Calculated properties

BiScTe3 in #160
functional: DFT-HSE06
calculated minimum direct energy gap: 1.45 eV

LiIn3GaP3TeS in P2
functional: DFT-HSE06
calculated minimum direct energy gap: 1.85 eV

Cs2ZnPb in Cmcm
functional: DFT-HSE06
calculated minimum direct energy gap: 0.70 eV
calculated SOC-corrected band gap: 0.66 eV

Ag2HgSiTe4 in #121
functional: DFT-HSE06
calculated minimum direct energy gap: 0.68 eV
calculated SOC-corrected band gap: 0.44 eV
calculated SOC-corrected minimum direct gap: 0.44 eV